Computed values

WNbS$_{4}$ (P-6m2, #187); PBE+D3(BJ); unit-cell volume: 107.9 Å³; number of atoms in the cell: 6
Al$_{3}$Pd$_{2}$Fe (P-3m1, #164); r²SCAN; unit cell volume (6 atoms): 81.78 Å³
Pt$_{5}$PdCo$_{2}$ (I4/mmm, #139); PBEsol; unit cell volume: 223.7 Å³; number of atoms in the cell: 16; volume per atom: 13.98 Å³
CoNi3GaGe3 (Pm); r²SCAN; cell volume: 105.5 Å³; number of atoms in the cell: 8
C10H10F6ClN2P (C2/m); r²SCAN+rVV10+SOC; unit cell volume: 667.4 Å³; number of formula units Z: 2
RbHf4N5 (P63/mmc); r²SCAN; volume of the conventional unit cell: 265.2 Å³; number of atoms in the cell: 20
MnMgSiO$_{4}$ (Imma, #74); r²SCAN; unit-cell volume (28 atoms): 284.8 Å³
NiBaS$_{2}$O$_{8}$ (R-3, #148); MS0; volume of the conventional unit cell (hexagonal axes): 455.8 Å³; number of formula units Z: 3; volume per atom: 12.66 Å³
cubic SnRb$_{2}$Br$_{6}$; HSE06; volume of the conventional unit cell (36 atoms): 1303 Å³
Cu$_{2}$V$_{3}$Ta (P-1, #2); r²SCAN; volume of the conventional unit cell (Z = 2): 162.9 Å³
IrCu4Ag (P3m1); LDA; unit cell volume (6 atoms): 75.00 Å³; volume per atom: 12.50 Å³
SnBa$_{2}$O$_{3}$ (P2$_{1}$/c, #14); r²SCAN; volume of the unit cell (24 atoms): 531.1 Å³